Computed values

crystal	symmetry	theory	mean K Bader volume [Å^3]	mean Ni Bader volume [Å^3]	mean Si Bader volume [Å^3]	mean O Bader volume [Å^3]
NiK6Si2O8	No. 2	r2SCAN+U	19.7	13.9	2.9	17.9